{"compound": "Rb2ZrF6", "space_group": "P-3m1", "method": "r²SCAN+D4", "unit cell volume [Å³]": 153.4, "number of formula units Z": 1}
{"compound": "Pt₂Ni₂CuRu₃", "space_group": "Fmmm", "method": "HSE06 hybrid DFT", "unit cell volume [Å³]": 414.5, "number of formula units Z": 4}